## Y3MgIr3Zn2 (Amm2)
r²SCAN results
σ_abs/V for a small spherical nanoparticle in water at λ = 400–700 nm: 14 μm²/μm³
σ_abs/V for a small spherical nanoparticle in water at λ = 700–1350 nm: 4.0 μm²/μm³

## Al4 Cu1 Ni5 (P4/mmm, No. 123)
r²SCAN results
σ_abs/V for a small spherical nanoparticle in water at λ = 400–700 nm: 24 μm²/μm³
σ_abs/V for a small spherical nanoparticle in water at λ = 700–1350 nm: 5.9 μm²/μm³

## ZrCu7Al5 (Imm2)
r²SCAN results
σ_abs/V for a small spherical nanoparticle in water at λ = 400–700 nm: 15 μm²/μm³
σ_abs/V for a small spherical nanoparticle in water at λ = 700–1350 nm: 4.7 μm²/μm³

## Hf1 P2 (Pnma, No. 62)
r²SCAN results
σ_abs/V for a small spherical nanoparticle in water at λ = 400–700 nm: 7.5 μm²/μm³
σ_abs/V for a small spherical nanoparticle in water at λ = 700–1350 nm: 3.4 μm²/μm³

## Cu1 Hf1 Si4 Zr1 (Cmcm, No. 63)
r²SCAN results
σ_abs/V for a small spherical nanoparticle in water at λ = 400–700 nm: 11 μm²/μm³
σ_abs/V for a small spherical nanoparticle in water at λ = 700–1350 nm: 4.2 μm²/μm³

## Cu6 Ga4 La1 (P-6m2, No. 187)
r²SCAN results
σ_abs/V for a small spherical nanoparticle in water at λ = 400–700 nm: 20 μm²/μm³
σ_abs/V for a small spherical nanoparticle in water at λ = 700–1350 nm: 3.7 μm²/μm³

## Au1 Cr4 V5 (P4/mmm, No. 123)
r²SCAN results
σ_abs/V for a small spherical nanoparticle in water at λ = 400–700 nm: 7.8 μm²/μm³
σ_abs/V for a small spherical nanoparticle in water at λ = 700–1350 nm: 5.1 μm²/μm³

## C1 La5 Si3 (P6_3/mcm, No. 193)
r²SCAN results
σ_abs/V for a small spherical nanoparticle in water at λ = 400–700 nm: 15 μm²/μm³
σ_abs/V for a small spherical nanoparticle in water at λ = 700–1350 nm: 5.9 μm²/μm³

## Ag1 La2 Pd4 Sb3 (P-4m2, No. 115)
r²SCAN results
σ_abs/V for a small spherical nanoparticle in water at λ = 400–700 nm: 18 μm²/μm³
σ_abs/V for a small spherical nanoparticle in water at λ = 700–1350 nm: 7.9 μm²/μm³

## Ba2 Pt1 Si1 (R3m, No. 160)
r2SCAN+rVV10 results
σ_abs/V for a small spherical nanoparticle in water at λ = 400–700 nm: 36 μm²/μm³
σ_abs/V for a small spherical nanoparticle in water at λ = 700–1350 nm: 6.8 μm²/μm³

## As1 B2 In1 Nb4 (P-6m2, No. 187)
r²SCAN results
σ_abs/V for a small spherical nanoparticle in water at λ = 400–700 nm: 11 μm²/μm³
σ_abs/V for a small spherical nanoparticle in water at λ = 700–1350 nm: 4.7 μm²/μm³

## Ba1 P2 Pt1 (P2/m, No. 10)
r²SCAN results
σ_abs/V for a small spherical nanoparticle in water at λ = 400–700 nm: 12 μm²/μm³
σ_abs/V for a small spherical nanoparticle in water at λ = 700–1350 nm: 2.2 μm²/μm³

## TiAl (Pnma)
r²SCAN results
σ_abs/V for a small spherical nanoparticle in water at λ = 400–700 nm: 14 μm²/μm³
σ_abs/V for a small spherical nanoparticle in water at λ = 700–1350 nm: 4.4 μm²/μm³

## Al16 La2 Pd9 (Immm, No. 71)
r²SCAN results
σ_abs/V for a small spherical nanoparticle in water at λ = 400–700 nm: 18 μm²/μm³
σ_abs/V for a small spherical nanoparticle in water at λ = 700–1350 nm: 5.4 μm²/μm³

## Fe2 Ni1 Rh1 (I4/mmm, No. 139)
r²SCAN results
σ_abs/V for a small spherical nanoparticle in water at λ = 400–700 nm: 11 μm²/μm³
σ_abs/V for a small spherical nanoparticle in water at λ = 700–1350 nm: 4.9 μm²/μm³

## Al4 Co5 Si1 (P4/mmm, No. 123)
r²SCAN results
σ_abs/V for a small spherical nanoparticle in water at λ = 400–700 nm: 18 μm²/μm³
σ_abs/V for a small spherical nanoparticle in water at λ = 700–1350 nm: 8.7 μm²/μm³